Computed values

Crystal, Symmetry, Method, Remark, Result
Ge1 Hf4 N2, Cmcm, DFT (r2SCAN), -, bulk resistivity times mean free path along the axis where the product is largest 29.6 ×10⁻¹⁶ Ω m²
Al1 Au1 Ca1, P6̄2m, DFT (r2SCAN), -, EFG tensor eigenvalue Vzz for Ca -1.07 ×10²¹ V/m²; Ca quadrupolar asymmetry parameter ηQ 0.45; magnitude of the Ca quadrupole coupling constant 1.05 MHz; position of the highest-frequency peak in the calcium NQR spectrum 0.221 MHz; EFG tensor eigenvalue Vzz for Al -0.55 ×10²¹ V/m²
a-Al₂O₃–AlTi interface, -, r2SCAN with HSE06 band edges, a learned potential made the glass; doubtful, barrier height ΦBp 4.61 eV
Mg1 Se3 Zn2, P3m1, DFT (PBEsol), -, heat of formation -0.83 eV/atom